Computed values

BaPb₂I₃Cl₃ (P6̄)
functional: HSE06+D3
unit cell volume: 270.9 Å³
number of atoms in the cell: 9

Mg₃ZnC₄N₈ (R3̄m)
functional: PET-OMat-S (machine-learned potential)
unit cell volume (hexagonal axes): 535.1 Å³
number of atoms in the cell: 48